Simulation summary

compound	symmetry	functional	result
BaLi₂As₂	I4/mmm	GGA-PBEsol	conventional cell volume 216.0 Å³; number of formula units Z 2; volume per atom 21.60 Å³
Sn₂InPd₃	P6/mmm	MACE-MPA-0 (machine-learned potential)	cell volume (6 atoms) 127.1 Å³; volume per atom 21.18 Å³